formula & symmetry & case & method & remark & result & observed \\
\hline
bcc molybdenum & - & under biaxial strain of -2.25% in the (111) plane & hybrid DFT (HSE06) & - & density of states within about 0.2 eV of the Fermi level 0.424 states/eV per atom; mean Fermi velocity 10.26 10⁵ m/s & - \\
CuCo4AlSe8 & F-43m & at 600 K & DFT (r2SCAN) & - & frequency below which heat is carried (50%) 49 cm-1; frequency below which heat is carried (90%) 94 cm-1 & - \\
SrNaAs & Pnma, no. 62 & - & r²SCAN+rVV10 & - & energy above hull 8 meV/atom; cohesive energy 3.11 eV/atom; density 3.83 g/cm³ & - \\
Ga₂FeZr₃Hf₃ & P-62m, no. 189 & - & DFT (r2SCAN) & - & states at the Fermi level 1.10 per eV per atom & - \\
LaCoGe3 & I4mm & - & revTPSS & - & net magnetic moment 0.0 μB/atom & - \\
IrRb₂Cs₃O₆ & C2/m, no. 12 & - & DFT (r2SCAN) & - & sizes of spin moments (with spin-orbit coupling, Ir) 0.70 μB; net spin moment (with spin-orbit coupling) 1.84 μB per formula unit & - \\
C15H10O2 & P-1 & at 2 GPa & HSE06+D3(BJ) & without LO-TO splitting & highest zone-center phonon frequency 3278 cm-1 & - \\
Mg₄Te₃S & Pmm2, no. 25 & - & r²SCAN+rVV10 and r²SCAN & - & electron Frohlich coupling 0.693; electron polaron binding 28 meV; electron polaron mass 0.31 m_e; hole Frohlich coupling 1.21; hole polaron binding 49 meV; hole polaron mass 0.87 m_e & - \\
Pbam Pb3O4(110) on Cmcm BaZnOS(110) & - & - & r²SCAN+rVV10 & - & work of separation 0.74 J/m²; shortest distance across 1.97 Å; interface dipole -0.11 eV & - \\
glassy arsenic-antimony-tellurium-selenium (21 at.% As, 45 at.% Sb, 26 at.% Te and 8 at.% Se) & - & - & r²SCAN with HSE06's shift & a learned potential made the glass & refractive index at 1550 nm 5.380 & - \\
ScBaRbSi₃O₉ & P2₁/c, no. 14 & strontium on the rubidium site (Sr_Rb) & r²SCAN with HSE06 band edges & further charges may be stable & emission width at 300 K (hole capture at charge 0) 0.60 eV & - \\
Y₂Na₂B₂TeO₁₀ & P2₁/c, no. 14 & - & DFT (r2SCAN) & - & electron density of states mass 0.73 m_e; effective density of conduction states at 300 K 1.6e+19 per cm³; distance to the next conduction band 0.57 eV; hole mass 15 m_e; hole density of states mass 19 m_e; effective density of valence states at 300 K 2e+21 per cm³ & - \\
potassium tetrachromate (K₂Cr₄O₁₃) & Pc, no. 7 & - & DFT (r2SCAN) & - & theoretical least direct gap 2.18 eV & - \\
CrAlIn₂Se₆ & C2/c, no. 15 & - & hybrid DFT (HSE06) & - & theoretical least direct gap 1.41 eV & - \\
beta-La2WO6 & P212121 & - & DFT (r2SCAN) & - & highest phonon frequency 884 cm-1; highest longitudinal phonon frequency at gamma 884 cm-1; mean phonon frequency 327 cm-1; Debye temperature of the mean phonon frequency 628 K; widest phonon gap 62 cm-1; zero point energy 60.9 meV/atom & - \\
RuAu₂Se₃ & Pm, no. 6 & - & r²SCAN+rVV10 & - & largest atomic moment 0.15 μB; magnetisation 0.00 T; size of the spin polarisation at Fermi level 7 %; lead of parallel spins over the best other order 4 meV per magnetic atom & - \\
SnSr₂O₂S₂ & C2/m, no. 12 & - & hybrid DFT (HSE06) & - & theoretical band gap 3.5 eV & - \\
Sn₃GaIr₂Ca₂ & Cm, no. 8 & - & DFT (r2SCAN) & - & elastic constant (C46) 2.1 GPa & - \\
InCu₂Dy & Fm-3m, no. 225 & - & DFT (r2SCAN) & - & plasma energy 5.0 eV; root mean square Fermi speed 0.72 ×10⁶ m/s; states of both spins at Fermi level 0.34 per eV per atom; electron phonon coupling lambda 0.34; transport electron phonon coupling 0.36; phonon energy below which half of the transport coupling lies 10 meV & - \\
Bi2O3 & P21/c & - & DFT (r2SCAN) & - & theoretical band gap 2.7 eV & Bi2O3 (α, monoclinic, P21/c): band gap = 2.8 eV \\
C14H14AgN5O2 & P2/c & - & r²SCAN+rVV10 & - & mean Bader basin volume (Ag) 21.2 Å³; mean Bader basin volume (C) 9.5 Å³; mean Bader basin volume (O) 16.2 Å³; mean Bader basin volume (N) 12.7 Å³; mean Bader basin volume (H) 6.6 Å³ & - \\
EuMg5 & P6/mmm & - & DFT (r2SCAN) & - & formation energy -0.1 eV/atom & - \\
CoIrS4 & P21/c & - & DFT (r2SCAN) & - & log moment slope with log volume 0.26; hydrostatic bulk modulus 137 GPa & - \\
InZrHfMg & P4/nmm, no. 129 & - & DFT (r2SCAN) & - & permittivity at 633 nm (ε1) -3.0; permittivity at 633 nm (ε2) 27 & - \\
NiAg₂Ba₂O₂Se₂ & I4/mmm, no. 139 & silver hopping between interstitial positions, ion charge: 1, path: the easiest & HSE06 on a learned potential's paths & - & migration barrier 0.02 eV & - \\
BiSbBr6 & C2 & - & r²SCAN+rVV10 & - & hole density of states mass 3.3 m_e; effective density of valence states at 300 K 1.5e+20 per cm³; distance to the next valence band 0.48 eV & - \\
NpKRb₂O₄ & C2/m, no. 12 & - & DFT (r2SCAN) & - & formation energy -2.5 eV/atom & - \\
NpKF₈ & P4/nmm, no. 129 & - & hybrid DFT (HSE06) & - & theoretical band gap 3.4 eV & - \\
CuMgRbSe₂ & Cmme, no. 67 & - & DFT-PBEsol & doubtful & mean electron effective mass 0.32 m_e & - \\
Ge2SSe & I41/amd & - & DFT (r2SCAN) & - & lowest optical phonon at the zone centre (negative if imaginary) -140.3 cm⁻¹ & - \\
CdNa₂Ge₂S₆ & Cc, no. 9 & - & DFT (r2SCAN) & - & electrons per atom (filled shells, Cd 4d) 10; band centre from the valence band top (filled shells, Cd 4d) -7.38 eV; electrons per atom (filled shells, Ge 4s) 1.2; band centre from the valence band top (filled shells, Ge 4s) -9.84 eV; electrons per atom (filled shells, Ge 4p) 2.2; electrons per atom (filled shells, S 3p) 4.8 & - \\
U₂SiGeO₈ & I-4, no. 82 & - & DFT-PBEsol & - & largest spin moment on one atom 1.664 μB; energy of mixing from UGeO4 and USiO4 in the I41/a structure 5.725 meV/atom & - \\